Calculated properties

* anti-PbCl2-type Rb2S: DFT (r2SCAN) ρ 3.19 g/cc, formation energy ΔEcp relative to the most competing phases 14 meV/atom, atomisation energy per atom 2.68 eV per atom; vs observed: Rb2S (Fm-3m): cohesive energy 2.75 eV per atom (heats of formation); Rb2S (cubic, Fm-3m): density 2.91 g/cm³ (298 K)
* SrTa2F11 (space group Ibam, no. 72): DFT (r2SCAN) ρ 5.09 g/cc
* GeNbCl8 (space group Cmmm, no. 65): r2SCAN+rVV10 ρ 2.83 g/cc, formation energy ΔEcp relative to the most competing phases 15 meV/atom, atomisation energy per atom 3.48 eV per atom
* ThCr2Si2 (space group I4/mmm, no. 139), NSP calculation: DFT (r2SCAN) ρ 7.81 g/cc, atomisation energy per atom 4.70 eV per atom, total density of states (TDOS) at EF 1.227 per eV per atom; vs observed: ThCr2Si2 (ThCr2Si2 type, I4/mmm): density 7.53 g/cm³ (X-ray density, X-ray diffraction)
* Li5SbSe (space group P63/mmc, no. 194): DFT (r2SCAN) ρ 2.90 g/cc, formation energy ΔEcp relative to the most competing phases 33 meV/atom, atomisation energy per atom 2.86 eV per atom
* Ta3C2N (space group P63/mmc, no. 194): DFT (r2SCAN) ρ 14.62 g/cc, atomisation energy per atom 8.21 eV per atom, total density of states (TDOS) at EF 0.143 per eV per atom
* La2Ir3ZnGe4 (space group P-4m2, no. 115): DFT (r2SCAN) ρ 10.6 g/cc
* amorphous Si87Al13 oxynitride with 33% N: a learned potential mass density 2.612 g/cc, number of atoms per unit volume 78.335 atoms/nm³, mean coordination number (CN) of cations 4.005
* amorphous Hf0.63Ti0.2La0.17O1.915: r2SCAN+rVV10 (remark: a learned potential made the glass) mass density 7.78 g/cc
* Hf4SnGe3Te4 (space group P-42m, no. 111): DFT (r2SCAN) ρ 8.91 g/cc, formation energy ΔEcp relative to the most competing phases 53 meV/atom, atomisation energy per atom 4.81 eV per atom, total density of states (TDOS) at EF 0.21 per eV per atom
* amorphous Ti0.49Nb0.37Si0.14O2.185: r2SCAN+rVV10 (remark: a learned potential made the glass) mass density 3.921 g/cc, Young's modulus (Y) 92.575 GPa, cation coordination number (mean) 5.302, avg. bond length 1.909 angstrom, formation energy -3.056 eV per atom
* Co2C (space group Pnnm, no. 58): DFT (r2SCAN) ρ 7.98 g/cc, formation energy ΔEcp relative to the most competing phases 251 meV/atom, atomisation energy per atom 5.44 eV per atom, total density of states (TDOS) at EF 0.46 per eV per atom; vs observed: density 7.76 g/cm³